Computed values

compound	space group	case	functional	surface electron affinity (EA) [eV]
InSiS3 (0001) surface	P-31m, no. 162	3 S termination above Si, from the bulk band edges	DFT-HSE06	4.59